Simulation summary

When HfZr3Cu2 [P4mm, #99] is calculated with r²SCAN, the λ_dip (reflectance) is 570 nm and the minimum reflectance of the dip is 53 %.